DFT results

Compound & Space group & System & Method & Remark & Result \\
\hline
TaMnCo2 & Fm-3m & (110) surface plane, 4.2 Å film & r2SCAN & - & magnetization M 1.27 Bohr magnetons per atom \\
HfPtGe & Pnma & (001) surface plane, 11.5 Å film & HSE06 & - & electron work function 4.21 eV \\
YTeBr & Pmmn & sheet, 1 layer & rVV10 & - & E_vac − E_VBM 5.58 eV \\
CsK2OCl & P4/mmm & - & r2SCAN+rVV10 & - & energy above the hull (EAH) 90 meV/atom; energy of cohesion 2.93 eV per atom; density 2.90 g/cc \\
amorphous germanium-antimony-tellurium-selenium (20 at.% Ge, 29 at.% Sb, 44 at.% Te and 7 at.% Se) & - & - & r2SCAN+rVV10 & a learned potential made the glass & density 5.732 g/cc; Young's modulus 24.923 GPa; mean number of nearest neighbours 2.833; average bond length 2.794 Å; formation energy 0.012 eV per atom \\
Sc4Cu3 & R-3m & - & r2SCAN & - & formation energy -0.16 eV per atom \\
K4Pd2SO5 & Cm & - & DD-RSH-CAM & - & calculated bandgap energy 2.77 eV \\
YSn3 contact to InP (110) & - & - & r2SCAN & - & interface energy 0.10 J m⁻² \\
LaCu2As2O4Te2 & C2/m & - & r2SCAN & - & perceptual lightness L* 63; CIELAB a* -2; CIELAB b* 1; C* 2 \\
SrIn5 & P6/mmm & +1.12% shear strain between [11-20] and [0001] & PET-MAD-S 1.6 (machine-learned potential) & without LO-TO splitting & highest optical phonon frequency at Γ 134 cm-1 \\
MgMn4Cr2O12 & C2 & - & r2SCAN+U+rVV10 & - & Curie point Tc 52 K; molecular-field ordering temperature 129 K; Weiss temperature 128 K; magnon energy bandwidth 38 meV \\
Na2CdPb & F-43m & - & r2SCAN & - & free-carrier plasma frequency 2.52 eV; root mean square (RMS) electron velocity on the Fermi surface 7.96 ×10⁵ m/s; product of resistivity and mean free path 64.8 ×10⁻¹⁶ Ω m² \\